Simulation summary

## Cl$_{12}$Ni$_{2}$RuZr (#149)
r²SCAN+U+rVV10 results
cell volume (Z = 1): 372.0 Å³
volume per atom: 23.25 Å³

## AgBa$_{2}$NbO$_{6}$ (#225)
HSE results
cell volume (Z = 4): 560.8 Å³

## HgSe (mercury(II) selenide) (#62)
rev-vdW-DF2 results
cell volume: 217.4 Å³
number of atoms in the cell: 8
volume per atom: 27.17 Å³

## In$_{2}$N$_{5}$Y$_{3}$ (#166)
PET-OMat-S (machine-learned potential) results
cell volume (hexagonal axes): 420.4 Å³
number of formula units Z: 3